Computed values

formula	symmetry	theory	result
triclinic C11H10O4	No. 2	HSE06	computed minimum direct energy gap 3.35 eV; computed band gap including spin-orbit coupling 3.22 eV
tetragonal La2 Mg1 N1 Y1	No. 123	r²SCAN+rVV10	spectral width of the hyperbolic regime 0.00 eV; avg. Im ε_inter for λ from 800 to 2500 nm 21